Simulation summary

RbMnTe2 in I-4m2, (114) surface / DFT-r2SCAN / surface energy σ: 0.1 J/m²
Ti2MoSb in #123, (110) slab, film thickness 12.0 Å / r²SCAN+SOC / surface energy σ: 1.3 J/m²